DFT results

r2SCAN meta-GGA predicts that Pt₄ZnGa₂Ge [P1] has a net magnetic moment of 0.00 μB/formula unit.
r2SCAN meta-GGA predicts that Ca₆FeN₅ [R3c] has a total spin moment per formula unit of 3.0 μB.
r2SCAN meta-GGA gives Fe₃Ni [P4/mmm] a magnetic moment per formula unit of 9.29 μB.
r2SCAN meta-GGA gives Ba₂Ga₂Se₅ [Pbca] a total magnetic moment of 0.00 μB per formula unit.